r²SCAN+rVV10 and r²SCAN gives rhombohedral CuAlP₂S₆ [R3, no. 146] an elastic constant (C11) of 145 GPa, an elastic constant (C12) of 41.0 GPa, an elastic constant (C13) of 4.3 GPa, an elastic constant (C33) of 36.1 GPa, an elastic constant (C44) of 7.3 GPa and an elastic constant (C14) of -0.9 GPa.